At the DFT-r2SCAN level, Ir1 O6 Sr2 Zn1 (I4/m) shows a largest spin moment within a sphere of 1.14 μB.